Computed values

Task: estimate the DFT-r2SCAN result for Hf₂N₆Sc₃Ti [C2/m].
Answer: optical dielectric constant (real part, 633 nm) -4.6 and ε2 at 633 nm 2.2

Q: What does DFT-HSE06 give for As₂B₃Sb [I4̄m2] ([001]–[110] shear strain: +4.5%)?
A: The theoretical energy band gap is 1.21 eV.

Task: estimate the DFT-PBEsol result for BaLa₂Ru₆Sb₆ [Fmmm] (remark: doubtful: it relaxed to a cell whose proportions differ from the given one's by over 8%).
Answer: density of electronic states g(E) within roughly 0.4 eV on either side of the Fermi level 0.534 states/eV per atom and BaRu₂Sb₂–LaRu₂Sb₂ mixing energy (I4/mmm endmembers as reference) 13.73 meV/atom

Q: What does DFT-r2SCAN give for Bi2GeO5 [Cmc21]?
A: The crystallographic density Dx is 8.09 g/cc, the E_compound − E_competing phases is 9 meV/atom and the cohesion energy is 4.36 eV atom⁻¹.

Q: What does DFT-r2SCAN give for Pd5Pt6Al [Cmmm]?
A: The theoretical fundamental gap including spin–orbit effects is 0.00 eV.

Q: What does DFT-r2SCAN give for Ba₃O₉Sb₂Sr [P1̄] (calculated at 300 K)?
A: The 50% thermal conductivity accumulation frequency is 56 1/cm and the 90% thermal conductivity accumulation frequency is 417 1/cm.

Q: What does DFT-r2SCAN give for Ba₂Ga₃Pt₄Sb [P4̄m2]?
A: The lightness (L*) is 83, the CIELAB a* is -4, the CIELAB b* (+ yellow, − blue) is 13 and the C*ab is 14.

Task: estimate the DFT-PBEsol result for ordered In₀.₅Ga₀.₅P [P3m1] ((2,2) superlattice).
Answer: theoretical energy band gap 0.65 eV
Measurements on In0.5Ga0.5P (alloy, F-43m) find a band gap of 1.92 eV (298 K, totally disordered alloy, near 1:1 Ga:In).

Task: estimate the r²SCAN+rVV10 result for C2H2BClF3N [P-1].
Answer: shortest C–H distance 1.09 Å, shortest C–N distance 1.14 Å, shortest B–F distance 1.37 Å and shortest C–Cl distance 1.78 Å

Task: estimate the DFT-PBEsol result for CaCuSi₃ [I4mm] (using the CaPtSi₃ cell parameters).
Answer: c-axis resistivity scaling figure of merit (ρ0λ) 52.12 10⁻¹⁶ Ω m²

Task: estimate the AFQMC on cohesion (against r²SCAN) result for beta-NaFeO2-type magnesium tin nitride.
Answer: AFQMC correction to E_coh 0.06 eV atom⁻¹

Task: estimate the TM result for FeMnS₂ [P4̄m2] (remark: doubtful: it includes the strain energy of another functional's geometry).
Answer: formation enthalpy -0.53 eV atom⁻¹